compound  space group  theory  result
Mg-Au-Al-Sn compound Mg2Au4AlSn  R-3m  r²SCAN  per-atom electron population of the occupied Au(5d) states 9.7; centre of gravity of the occupied Au 5d states with respect to the Fermi energy -5.38 eV; per-atom electron population of the occupied Al(3p) states 2.8; centre of gravity of the occupied Al 3p states with respect to the Fermi energy -4.39 eV; per-atom electron population of the occupied Sn(5s) states 1.7; centre of gravity of the occupied Sn 5s states with respect to the Fermi energy -7.55 eV
C22H22N6O4  P-1  r²SCAN+rVV10  per-atom electron population of the occupied C(2p) states 2.7; centroid of the occupied C 2p PDOS (E_VBM = 0) -5.68 eV; per-atom electron population of the occupied H(1s) states 0.7; centroid of the occupied H 1s PDOS (E_VBM = 0) -6.44 eV; per-atom electron population of the occupied O(2p) states 4.6; centroid of the occupied O 2p PDOS (E_VBM = 0) -4.16 eV